Simulation summary

## Ca2MnIr3 (space group R-3m)
r2SCAN results
net magnetization: 0.0 μB per atom

## CaMoO3 (space group Pnma)
r2SCAN+U results
net magnetization: 0.0 μB per atom

## V3GaO8 (space group Cm), -2.4% uniaxial strain along [010]
r2SCANh results
remark: doubtful: the cell isn't fully relaxed
net magnetization: 0.2 μB per atom

## wurtzite BeSe (space group P63mc)
HSE06 results
net magnetization: 0.0 μB per atom

## Th2C2As (space group C2/c)
r2SCAN results
net magnetization: 0.0 μB per atom

## NiIr7 (space group Fm-3m)
vdW-DF2 results
net magnetization: 0.2 μB per atom

## anti-ThCr2Si2-type Gd2BiO2
r2SCAN results
net magnetization: 2.8 μB per atom

## Ca2RuSbO6 (space group P2_1/c)
r2SCAN results
net magnetization: 0.0 μB per atom

## CaCuMnGe2 (space group I-4m2)
LAK results
net magnetization: 0.8 μB per atom

## VMoRh3 (space group C2/c)
r2SCAN results
net magnetization: 0.0 μB per atom

## YTi (space group Pbcm)
r2SCAN results
net magnetization: 0.0 μB per atom

## TiOsIrGa (space group F-43m)
r2SCAN results
net magnetization: 0.0 μB per atom

## Ni8Zn2As (space group Immm)
r2SCAN results
net magnetization: 0.0 μB per atom

## MgAuSb (space group I-4c2)
r2SCAN+rVV10 results
net magnetization: 0.0 μB per atom

## MnCo5Tl6 (space group Cmmm), under biaxial strain of -1% in the (001) plane
r2SCAN results
net magnetization: 0.9 μB per atom

## Pd2HfIn (space group Fm-3m)
BEEF-vdW results
net magnetization: 0.0 μB per atom

## La16Ga16O47S (space group Imm2)
HSE06 results
net magnetization: 0.0 μB per atom

## InAlWO6 (space group P321)
r2SCAN+rVV10 results
net magnetization: 0.0 μB per atom

## CrNbF6 (space group I4/mmm)
r2SCAN+U results
net magnetization: 0.0 μB per atom

## Ag2HgSiTe2Se2 (space group C2)
r2SCAN+rVV10 results
net magnetization: 0.0 μB per atom

## Ag3MnBr7 (space group Cm)
r2SCAN+U+rVV10 results
net magnetization: 0.3 μB per atom

## PaIr3B2 (space group P4/mmm)
r2SCAN results
net magnetization: 0.0 μB per atom

## PrNi2Pt3 (space group P6/mmm)
r2SCAN results
remark: 4f moments left out; the magnetic order is undecided
net magnetization: 0.0 μB per atom

## CrCu7 (space group Fm-3m)
HISS results
net magnetization: 0.6 μB per atom

## Cs2PO4 (space group P21/m)
r2SCAN+rVV10 results
net magnetization: 0.1 μB per atom

## La7Ir5 (space group C2/m)
r2SCAN+rVV10 results
net magnetization: 0.0 μB per atom

## La2Tc3O9 (space group Imma)
HSE06 results
net magnetization: 0.0 μB per atom

## Ti2MnF9 (space group P-3m1)
LDA results
net magnetization: 0.5 μB per atom

## CrCoIr2 (space group Pmmn)
r2SCAN results
net magnetization: 0.2 μB per atom

## LaTh2Si6 (space group I41/amd)
r2SCAN results
net magnetization: 0.0 μB per atom

## D022 VNi3 (space group I4/mmm)
PBE results
net magnetization: 0.0 μB per atom

## GeTcS3 (space group P21/c)
vdW-DF-cx results
net magnetization: 0.0 μB per atom